Calculated properties

compound, symmetry, system, method, remark, computed band gap [eV], lab value
Ag15P4S16Cl3, I-43d, -3% biaxial strain in the (110) plane, hybrid DFT (HSE06), -, 2.49, -
MgZn3SSe3, P3m1, -, DFT (PBEsol), -, 1.53, -
WSi12As6, R-3, -, hybrid DFT (HSE06), -, 0.06, -
RbNaAg4Au2S4, C2/m, -, BLYP, -, 1.70, -
TaNbRuCu, P2/m, -, DFT (LDA), -, 0.00, -
NiPtO4, Cmmm, -, hybrid DFT (HSE06), -, 0.00, -
Mg2ZnO3, I4/mmm, -, evGW0@PBEsol, -, 4.85, -
CoCrTe4, P2/m, -, hybrid DFT (HSE06), -, 0.00, -
YScH2O2, P-4m2, -, an optimally tuned hybrid with spin-orbit coupling, -, 5.12, -
LiScNiSi, F-43m, +1.2% biaxial strain in the (001) plane, rev-vdW-DF2, -, 0.65, -
BaCuVTe3, Cmcm, -, hybrid DFT (HSE06), -, 0.00, -
PtRhO4, Cmmm, -, hybrid DFT (HSE06), -, 0.00, -
KBa8Cu8P8, P2/m, -, hybrid DFT (HSE06), -, 0.00, -
V4O7, P-1, -, B3LYP, -, 2.30, band gap = 0.15 eV
Lu2S3, Pnma, "uniaxial strain ∥ [001]: +2%, transverse dimensions constant", HSEsol, -, 1.52, "unstrained Lu2S3 (corundum, R-3c): band gap = 3.18 eV"
RbSrTmBr6, P-31c, -, hybrid DFT (HSE06), 4f levels left out, 5.98, -